Calculated properties

SrLiH2I [Cmcm] by r²SCAN => net moment 0.00 μB/formula unit